Pd₄AuZn₅ in P4/mmm / r2SCAN / unit cell volume (10 atoms) 142.9 Å³
Pt₃B in Cm / r2SCAN / unit cell volume (Z = 4) 217.4 Å³
GdLuO₃ in P3m1 / MACE-MPA-0 (machine-learned potential) / unit cell volume 67.73 Å³ / number of formula units Z 1
AlGa3O4F4 in P-6m2 / SevenNet-0 (machine-learned potential) / unit cell volume 141.2 Å³ / number of formula units Z 1
AuSi₄P₂ in C2/m / PET-OMat-S (machine-learned potential) / unit cell volume (Z = 2) 251.8 Å³
Ti2CoNi2Si4 in P-3m1 / r2SCAN / unit cell volume (9 atoms) 124.1 Å³
CaFeSi2 in Cmcm / MACE-MPA-0 (machine-learned potential) / unit cell volume (16 atoms) 277.5 Å³
Cs₂KBr₃ in P3̄m1 / PBEsol / unit cell volume (6 atoms) 255.6 Å³